DFT results

Crystal, Symmetry, Method, Result
NbS2H, #160, DFT-LDA, "conventional cell volume (hexagonal axes, 12 atoms) 170.4 Å³"
LaLuO3, #11, GGA-PBEsol, conventional cell volume (Z = 2) 139.9 Å³
V2O3, C2/c, r2SCAN+U, conventional cell volume (Z = 4) 203.2 Å³
WMo3S8, #44, PET-OMat-S+D3(BJ) (machine-learned potential), conventional cell volume (24 atoms) 420.7 Å³; volume per atom 17.53 Å³
CsZr3Te2, #129, rev-vdW-DF2, conventional cell volume (Z = 4) 776.4 Å³; volume per atom 32.35 Å³
SnSiC3, #160, rev-vdW-DF2, "conventional cell volume (hexagonal axes, 30 atoms) 359.4 Å³"
Sc2InN3, C2/m, DFT-LDA, conventional cell volume 273.3 Å³; number of formula units Z 4; volume per atom 11.39 Å³
MgHgSeTe, #25, DFT-LDA, conventional cell volume (4 atoms) 120.4 Å³
Ga4TeSeS2, #40, r²SCAN, conventional cell volume 768.6 Å³; number of formula units Z 4
Ti2ReTc, #225, r²SCAN, conventional cell volume 237.8 Å³; number of formula units Z 4; volume per atom 14.86 Å³
Zn2STe, R3m, GGA-PBE, conventional cell volume (hexagonal axes) 297.2 Å³; number of atoms in the cell 12
LiBa2AgAs2, #187, GGA-PBEsol, conventional cell volume 158.9 Å³; number of atoms in the cell 6
cubic SrTiO3, -, DFT-LDA, conventional cell volume 57.60 Å³; number of formula units Z 1; volume per atom 11.52 Å³
L12 NbZn3, #221, GGA-PBE, conventional cell volume 60.86 Å³; number of formula units Z 1
BaPdInAl, #160, DFT-LDA, "conventional cell volume (hexagonal axes, 12 atoms) 304.9 Å³"
Zn3P2S8, P-4n2, LAK, conventional cell volume 575.6 Å³; number of formula units Z 2
CaAl2Se4, I422, r²SCAN, conventional cell volume (Z = 2) 355.3 Å³
Cd2SnSiBi4, #121, r²SCAN, conventional cell volume 575.1 Å³; number of formula units Z 2
Co4Ni5Pt, Amm2, PET-OMat-S (machine-learned potential), conventional cell volume (Z = 2) 227.3 Å³
Lu2OS2, #14, SevenNet-0 (machine-learned potential), conventional cell volume (20 atoms) 364.0 Å³; volume per atom 18.20 Å³
Ga2Al2AsSb3, #160, GGA-PBEsol, conventional cell volume (hexagonal axes) 653.7 Å³; number of formula units Z 3; volume per atom 27.24 Å³
W3O6(P2O7), P21/m, r2SCAN+U, conventional cell volume (Z = 4) 1003 Å³
Pt, Fm-3m, "PBEsol, at 300 K with vibrations, on the crystal relaxed again in that", conventional cell volume 60.64 Å³; number of atoms in the cell 4; volume per atom 15.16 Å³
La2Pd2ZnHgGa4, #21, BEEF-vdW, conventional cell volume (20 atoms) 422.9 Å³